{"compound": "CoRuCl6", "space_group": "R3, no. 146", "method": "r²SCAN+U+rVV10", "net magnetic moment per formula unit [μB]": 1.00}
{"compound": "Ti6Ir7Ga16", "space_group": "Fm-3m, no. 225", "method": "r²SCAN", "net magnetic moment per formula unit [μB]": 0.00}
{"compound": "Ba2La2Bi3", "space_group": "R-3m", "method": "r²SCAN+rVV10", "remark": "the magnetic order is undecided", "net magnetic moment per formula unit [μB]": 1.00}
{"compound": "Nb3Cu2As4", "space_group": "P-3m1, no. 164", "method": "r²SCAN", "net magnetic moment per formula unit [μB]": 0.00}
{"compound": "MnFePtNi9", "space_group": "P3m1, no. 156", "method": "LAK", "remark": "another spin order may be lower", "net magnetic moment per formula unit [μB]": 13.96}
{"compound": "NaLi2Ru6O12", "space_group": "P-6, no. 174", "method": "r²SCAN", "net magnetic moment per formula unit [μB]": 0.91}
{"compound": "LaCu5Sn", "space_group": "P63/mmc, no. 194", "method": "r²SCAN", "net magnetic moment per formula unit [μB]": 0.00}
{"compound": "GeSb4S7", "space_group": "P-3m1, no. 164", "method": "HSE06+D3", "net magnetic moment per formula unit [μB]": 0.00}
{"compound": "VCrFeSi", "space_group": "F-43m", "method": "GGA-PBEsol", "net magnetic moment per formula unit [μB]": 0.92}
{"compound": "PdGeSb2S6", "space_group": "R-3m, no. 166", "method": "r²SCAN+rVV10", "net magnetic moment per formula unit [μB]": 0.00}
{"compound": "Zr3O2N2F2", "space_group": "P-3m1, no. 164", "method": "r²SCAN", "net magnetic moment per formula unit [μB]": 0.00}
{"compound": "PdTe2", "space_group": "P-3m1", "method": "r²SCAN", "net magnetic moment per formula unit [μB]": 0.00}
{"compound": "Ti4Nb3Sn", "space_group": "P4/mmm, no. 123", "method": "r²SCAN", "net magnetic moment per formula unit [μB]": 0.00}
{"compound": "BGO (Bi4Ge3O12)", "method": "HSE06", "net magnetic moment per formula unit [μB]": 0.00}
{"compound": "CdGa4ON4", "space_group": "R3m, no. 160", "method": "r²SCAN", "net magnetic moment per formula unit [μB]": 0.00}
{"compound": "Mo3VTe8", "space_group": "Pmm2, no. 25", "method": "vdW-DF2", "remark": "another spin order may be lower", "net magnetic moment per formula unit [μB]": 0.84}
{"compound": "KCo2S2", "space_group": "I4/mmm", "method": "LDA", "remark": "doubtful: the result may owe much to the strain of another method's geometry; other calculations of this phase find no net moment", "net magnetic moment per formula unit [μB]": 4.39}
{"compound": "K4Sr2SnAs4", "space_group": "P63cm, no. 185", "method": "r²SCAN+rVV10", "net magnetic moment per formula unit [μB]": 0.00}
{"compound": "L12 Fe3Ga", "method": "r²SCAN+rVV10", "net magnetic moment per formula unit [μB]": 7.21}
{"compound": "KCoFeF6", "space_group": "P321", "method": "r²SCAN", "remark": "another spin order may be lower", "net magnetic moment per formula unit [μB]": 2.00}
{"compound": "IrV2RuO6", "space_group": "R3, no. 146", "method": "r²SCAN", "remark": "another spin order may be lower", "net magnetic moment per formula unit [μB]": 3.0}
{"compound": "Na2BaSnS4", "space_group": "I-42m", "method": "vdW-DF-cx", "net magnetic moment per formula unit [μB]": 0.00}
{"compound": "CuMnO3", "space_group": "Imm2, no. 44", "method": "r²SCAN+U", "net magnetic moment per formula unit [μB]": 2.0}
{"compound": "Ta5BN2", "space_group": "R-3m, no. 166", "method": "r²SCAN", "net magnetic moment per formula unit [μB]": 0.00}